Ni3Ti-type Pd3Ti was studied in DFT (r2SCAN), where its root-mean-square band velocity at E_F equals 3.09 10⁵ m/s, its intraband plasma frequency for a-axis polarisation equals 2.27 eV, its ω_p (E ∥ b) equals 2.27 eV and its plasma frequency for light polarized along c equals 2.60 eV.
Within DFT (r2SCAN), intermetallic Ti2Ni2Cd (P4/mbm) is found to have a root-mean-square band velocity at E_F of 3.74 10⁵ m/s, an intraband plasma frequency for a-axis polarisation of 2.91 eV, an ω_p (E ∥ b) of 2.91 eV and a plasma frequency for light polarized along c of 5.16 eV.
Within DFT (r2SCAN), the rubidium bismuth indium chloride RbBiInCl6 (F-43m) is found to have a root-mean-square band velocity at E_F of 6.27 10⁵ m/s, an intraband plasma frequency for a-axis polarisation of 2.58 eV, an ω_p (E ∥ b) of 2.58 eV and a plasma frequency for light polarized along c of 2.58 eV.